Within r²SCAN, Zr2MoIn in P4/mmm, #123 is found to have a bulk modulus B of 123 GPa.
Within r²SCAN, SrCoZn2Ga(100) in P4/mmm, #123 (terminated by CoZnGa over SrZn) is found to have a workfunction of 4.6 eV.
Ni2TaGa in P63/mmc, #194 was studied in r²SCAN, where its net μ_spin (SOC) equals 0.19 μB per formula unit.
magnesium hafnate in R3c, #161 (at 300 K) was studied in r²SCAN, where its upper cut-off frequency enclosing 50% of the integrated spectral thermal conductivity κ(ω) equals 68 1/cm and its upper cut-off frequency enclosing 90% of the integrated spectral thermal conductivity κ(ω) equals 126 1/cm.
Sc2SbTe in P63/mmc, #194 was studied in r²SCAN+rVV10, where its percent change in lattice parameter a per 1% change in volume equals 0.36 and its percent change in lattice parameter c per 1% change in volume equals 0.28.
Sb2O2(Se2O5)(SeO3)2 in Pc was studied in r²SCAN, where its elastic stiffness C11 equals 98.5 GPa, its elastic stiffness C12 equals 23.8 GPa, its elastic stiffness C13 equals 24.7 GPa, its elastic stiffness C22 equals 54.7 GPa, its elastic stiffness C23 equals 21.1 GPa and its elastic stiffness C33 equals 181 GPa.
Li2Cu2SiTe3Se in Cm was studied in r²SCAN, where its volume per atom equals 23 Å^3/atom.
Within r²SCAN shifted to the HSE06 gap, Pr2MoTe4O14 in P-1, #2 (remark: 4f levels left out) is found to have an optical absorption edge at 1 μm⁻¹ (direct transitions only) of 4.76 eV, a theoretical E_onset − Eg of 0.33 eV, an optical absorption edge at 10 μm⁻¹ (direct transitions only) of 5.04 eV, a direct-transition absorption coefficient α(589 nm) of 0.00 per μm and a maximum theoretical PV efficiency for a 0.5-micrometer-thick absorber (direct absorption only) of 0.0 %.